Computed values

formula & space group & theory & remark & result \\
\hline
CsCl-type TiRu & - & HSE06 & - & unit-cell volume 28.40 Å³; number of atoms in the cell 2 \\
La$_{2}$PAs & R$\bar{3}$m, #166 & PET-OMAD-S (machine-learned potential) & - & cell volume V (hexagonal axes) 336.2 Å³; number of formula units Z 3 \\
InScO$_{3}$ & Imma, #74 & r²SCAN & - & conventional cell volume (20 atoms) 244.2 Å³ \\
ThBeSi & P6$_{3}$/mmc, #194 & r2SCAN+rVV10 & - & conventional cell volume 227.9 Å³; number of atoms in the cell 12 \\
LiBa$_{2}$CoH$_{6}$ & P$\bar{3}$m1, #164 & r²SCAN & - & cell volume (Z = 1) 126.1 Å³ \\
BaYAu$_{2}$Si$_{2}$ & P$\bar{3}$m1, #164 & r²SCAN & - & conventional cell volume 143.2 Å³; number of formula units Z 1; volume per atom 23.86 Å³ \\
Ruddlesden-Popper BaLa$_{2}$Fe$_{2}$O$_{7}$ & - & r²SCAN & - & cell volume V 320.9 Å³; number of formula units Z 2 \\
Ga$_{5}$AlP$_{6}$ & Cm, #8 & PBEsol & - & unit cell volume 483.4 Å³; number of formula units Z 2 \\
SBr$_{4}$ & P2$_{1}$3, #198 & r2SCAN+rVV10 & - & cell volume (20 atoms) 652.4 Å³ \\
HfTiMnRu & P4mm, #99 & PBEsol & - & volume of the unit cell (4 atoms) 58.72 Å³ \\
AuYTe$_{2}$ & R3m, #160 & LDA & - & conventional cell volume (hexagonal axes, 12 atoms) 372.0 Å³; volume per atom 31.00 Å³ \\
Th$_{2}$GeC & R$\bar{3}$m, #166 & r²SCAN & - & unit cell volume (hexagonal axes, 12 atoms) 281.3 Å³ \\
MoO$_{3}$ & P31c, #159 & r2SCAN+rVV10 & - & conventional cell volume 354.0 Å³; number of atoms in the cell 24 \\
Cu2NiSnO4 & P2/m & r²SCAN & - & unit-cell volume (Z = 1) 96.87 Å³; volume per atom 12.11 Å³ \\
CaPtMnSi$_{2}$ & I$\bar{4}$m2, #119 & LDA & doubtful & volume of the unit cell (10 atoms) 158.0 Å³ \\
RuNi$_{2}$Cu$_{2}$Al$_{5}$ & P4mm, #99 & vdW-DF-cx & - & unit cell volume 126.3 Å³; number of formula units Z 1 \\
Cs$_{3}$Er$_{2}$NpS$_{6}$ & C2/m, #12 & r2SCAN+rVV10 & - & volume of the unit cell 690.2 Å³; number of formula units Z 2; volume per atom 28.76 Å³ \\
Mg$_{2}$ZnAs$_{2}$ & P3m1, #156 & PET-OMat-S (machine-learned potential) & - & unit cell volume 102.7 Å³; number of formula units Z 1 \\
Ga$_{2}$HfSe$_{4}$ & P$\bar{3}$m1, #164 & r2SCAN+D4 & - & volume of the unit cell (Z = 1) 175.6 Å³ \\
K$_{2}$B$_{4}$N$_{5}$H & Pnma, #62 & r²SCAN & - & unit-cell volume (Z = 4) 662.4 Å³ \\
ReW$_{2}$TaS$_{8}$ & Amm2, No. 38 & HSE06+D3 & - & unit cell volume (Z = 2) 444.7 Å³; volume per atom 18.53 Å³ \\
wurtzite-stannite Cu$_{2}$HgGeS$_{4}$ & Pmn2$_{1}$, #31 & r²SCAN & - & unit cell volume (Z = 2) 318.6 Å³ \\
HfPdAgIn & F$\bar{4}$3m, #216 & vdW-DF-cx & - & volume of the unit cell (Z = 4) 285.4 Å³ \\
ThLi$_{2}$Br$_{2}$I$_{4}$ & C2/m, No. 12 & PET-MAD-S 1.6 (machine-learned potential) & - & conventional cell volume 759.5 Å³; number of atoms in the cell 18 \\